Formula  Symmetry  Functional  Remark  Result
Rh2CdHg3  Cmmm  HISS+SOC  -  unit cell volume 211.6 Å³; number of formula units Z 2; volume per atom 17.64 Å³
ZrSbAs  C2/m  r2SCAN+rVV10  -  conventional cell volume 266.9 Å³; number of formula units Z 4
Cs6H4ClF  C2/m  r2SCAN meta-GGA  -  unit cell volume 797.6 Å³; number of atoms in the cell 24
GaAlNSb  P3m1  SevenNet-l3i5 (machine-learned potential)  -  unit cell volume 142.2 Å³; number of formula units Z 2
AuIrS2  R-3m  PET-OMat-S (machine-learned potential)  -  volume of the conventional unit cell (hexagonal axes, Z = 3) 235.7 Å³; volume per atom 19.64 Å³
YAg3OCl4  P4/nmm  r2SCAN meta-GGA  -  conventional cell volume (Z = 2) 367.4 Å³
Cd4Se3S  Amm2  HSE06 hybrid DFT  -  unit cell volume 473.3 Å³; number of formula units Z 2; volume per atom 29.58 Å³
HfZrS3Se  Pm  rVV10  -  unit cell volume (6 atoms) 142.4 Å³
AgBi2S3F  P2_1/m  r2SCAN meta-GGA  -  unit cell volume (Z = 2) 305.6 Å³
Bi4As2Se3  P-3m1  r2SCAN+D3(BJ)  -  cell volume V (Z = 1) 251.4 Å³
Cu2CdZn3Ga2S8  P1  r2SCAN meta-GGA  -  volume of the conventional unit cell (16 atoms) 315.8 Å³; volume per atom 19.74 Å³
SbSeBr (antimony selenobromide)  Pnma  r2SCAN+rVV10  -  unit-cell volume 348.4 Å³; number of atoms in the cell 12
Sr2PdAu3Ge4  C222  DFT (PBEsol)  -  unit cell volume (20 atoms) 411.1 Å³
La2ZnO4  I4/mmm  r2SCAN meta-GGA  -  cell volume (Z = 2) 205.1 Å³
Y2ZnSe4  R-3m  r2SCAN meta-GGA  -  volume of the conventional unit cell (hexagonal axes, Z = 18) 3420 Å³
LaHf2Cd3In6  C2/m  r2SCAN meta-GGA  -  unit-cell volume (Z = 2) 550.9 Å³
AuCuF6  R-3  PET-MAD-S 1.6+D3(BJ) (machine-learned potential)  -  unit cell volume (hexagonal axes) 314.6 Å³; number of formula units Z 3
NaSr3BiO6  R-3c  DFT (PBE)  -  unit-cell volume (hexagonal axes) 1043 Å³; number of atoms in the cell 66
TiTaGe2  Amm2  DFT (PBEsol)  -  conventional cell volume (8 atoms) 128.9 Å³; volume per atom 16.11 Å³
Ge4SSe3  R-3m  DFT (PBEsol)  -  cell volume (hexagonal axes) 500.5 Å³; number of formula units Z 3
CaAu4Cd2  I4/mmm  r2SCAN meta-GGA  -  unit-cell volume 284.3 Å³; number of atoms in the cell 14
KNaGa2O4  P1  DFT (PBEsol)  -  unit-cell volume 272.8 Å³; number of atoms in the cell 24
Ga3AlN4  R-3m  DFT-LDA  -  volume of the unit cell (hexagonal axes) 215.5 Å³; number of atoms in the cell 24
β-mercury sulfide  F-43m  r2SCAN meta-GGA  -  unit-cell volume 208.4 Å³; number of formula units Z 4
Y4Se3S  I4/mmm  r2SCAN+rVV10  -  unit cell volume (16 atoms) 368.0 Å³
HfTi2VSi4  Pmm2  DFT (PBE)  -  cell volume (Z = 1) 122.3 Å³; volume per atom 15.29 Å³
RuGa2Al6  P-62m  MACE-MPA-0 (machine-learned potential)  -  volume of the conventional unit cell (9 atoms) 143.5 Å³; volume per atom 15.94 Å³
InCdBiBr2Cl4  C2  r2SCAN meta-GGA  -  unit cell volume 599.2 Å³; number of formula units Z 2
Zr2FeAl  Pbcm  DFT (PBE)  -  unit-cell volume (Z = 4) 289.3 Å³
InPS3  Immm  r2SCAN+SOC  -  volume of the conventional unit cell (20 atoms) 497.5 Å³
Sc3Rh2Pt  P4/mmm  HISS  doubtful: the k-mesh, or the interpolation on it, may be too coarse  volume of the conventional unit cell (Z = 1) 101.0 Å³
Pb2FeNbO6  Fm-3m  PBE+U  -  volume of the unit cell (Z = 4) 530.0 Å³